Ca$_{3}$Y$_{3}$AgTe$_{8}$ in R$\bar{3}$m by r2SCAN+rVV10 shifted to the HSE06 gap => theoretical absorption onset energy minus bandgap 0.95 eV, photon energy at which the direct absorption coefficient reaches 10 μm⁻¹ 2.56 eV, absorption coefficient at 589 nm from direct transitions 1.8 per μm, limiting efficiency of a 0.5-micrometre-thick solar cell based on the direct absorption spectrum 6.7 %